| compound | space group | theory | λ |
|---|---|---|---|
| Ti3AlN | Cmcm | linear response in r2SCAN | 0.33 |
| LaCu2Ga5 | Immm | linear response in r2SCAN | 0.44 |
| ScCu3Al2 | P63/mmc | linear response in r2SCAN | 0.21 |
| NaPd2Te3 | R3m | linear response in r2SCAN | 0.67 |
| Nb5N4 | I4/m | linear response in r2SCAN | 1.61 |
| ZrMoGe | Cmce | linear response in PBEsol | 0.61 |